[DFT-PBE] marcasite FeTe2: volume of the conventional unit cell (Z = 2) = 127.5 Å³
[DFT-r2SCAN] tetragonal TiTa2Al (P4/mmm): volume of the conventional unit cell (Z = 1) = 68.32 Å³, volume per atom = 17.08 Å³
[DFT-r2SCAN] Al23SnB8N32 (P1): volume of the conventional unit cell = 1252 Å³, number of formula units Z = 2
[MS2] alpha-Ti (P63/mmc): volume of the conventional unit cell = 34.41 Å³, number of atoms in the cell = 2